formula & space group & case & method & remark & result \\
\hline
orthorhombic VCa$_2$O$_4$Cl & Pbcm & lithium replacing calcium, site 4d at 0.36 0.53 0.25, in the growth that favours it most & r²SCAN with HSE06 band edges & further charges may be stable & E$_f$(q = 0, E$_F$ = E$_{VBM}$) 1.82 eV; E$_f$(q = -1, E$_F$ = E$_{VBM}$) 3.37 eV \\
D022 Ga$_3$Ta & - & - & DFT-LDA & - & heat of formation -0.2 eV atom⁻¹ \\
Sc2CF2 & R-3m & +2.25% biaxial strain in the (0001) plane & vdW-DF2 & - & mean atomic volume 14 Å^3/atom \\
hexagonal perovskite BaNiO₃ & - & -1% biaxial strain in the (0001) plane & M06-SX & - & calculated band gap E$_g$ 3.7 eV \\
monoclinic Sn$_5$Ge$_4$Si$_3$ & Cm & neutral germanium-site vacancy (next to 2 Ge and 2 Si), 36-atom cell & HSE06 hybrid DFT & - & electronic DOS in a window of about ±0.4 eV centered on the Fermi energy 0.129 states/eV per atom \\
tetragonal YBa$_2$O$_3$F & P4/nmm & - & HSE06 hybrid DFT & - & calculated direct band gap 4.94 eV; calculated E$_g$^SOC 4.89 eV \\
rhombohedral La$_2$H$_4$Po & R$\bar{3}$m & - & r2SCAN meta-GGA & - & average electron effective mass 1.10 m0 \\
orthorhombic TaCrAgS$_4$ & Imma & - & r2SCAN meta-GGA & - & B$_0$ 83 GPa \\